1. trigonal Ti₂NbO₆ (P3̄1m): r2SCAN+U mean Bader basin volume V_Bader of Ti 7.2 Å^3, mean Bader basin volume V_Bader of Nb 9.1 Å^3, mean Bader basin volume V_Bader of O 12.1 Å^3
2. hexagonal Ti₃AsN₂ (P6₃/mmc): r²SCAN mean Bader basin volume V_Bader of Ti 8.6 Å^3, mean Bader basin volume V_Bader of As 20.5 Å^3, mean Bader basin volume V_Bader of N 11.8 Å^3